Mg2GeO4 (space group Fd-3m), no spin by r2SCAN → G 109 GPa, elastic modulus 272 GPa [measured: Mg2GeO4 (spinel, Fd-3m): shear modulus 110 GPa (single crystal, 298 K)]